Computed values

| Crystal | Symmetry | Functional | Remark | Result |
|---|---|---|---|---|
| orthorhombic FePt<sub>5</sub> | Cmmm, #65 | DFT (r2SCAN) | - | total spin moment 5.24 μB/formula unit |
| orthorhombic Al<sub>9</sub>Au | Cmcm, #63 | DFT (r2SCAN) | - | magnetic moment 0.00 μB per formula unit |
| BiCu2SbS4 | Pmn21 | r2SCAN+D4 | - | magnetic moment 0.00 μB/formula unit |
| tetragonal CoF<sub>2</sub> | P4<sub>2</sub>/mnm, #136 | PBE+U | in its own antiferromagnetic order | total magnetic moment per formula unit 0.00 μB |
| orthorhombic Li<sub>4</sub>SeTe<sub>3</sub>Zn<sub>2</sub> | Fmm2, #42 | hybrid DFT (HSE06) | - | magnetic moment per formula unit 0.00 μB |
| orthorhombic HLiSe | Ama2, #40 | DFT (r2SCAN) | - | total magnetic moment per formula unit 0.00 μB |
| RbVF3 | P63/mmc | DFT (PBEsol) | doubtful: it relaxed to a cell whose proportions differ from the given one's by over 8%; other calculations of this phase find no net moment | total spin moment per formula unit 2.4 μB |
| trigonal LiMn<sub>2</sub>P<sub>3</sub>Zn<sub>2</sub> | P3m1, #156 | r2SCAN+rVV10 | - | total spin moment per formula unit 0.00 μB |